First-principles data

formula, theory, shear modulus [GPa], Young's modulus [GPa]
Hf2SnN MAX phase, r2SCAN, 84, 216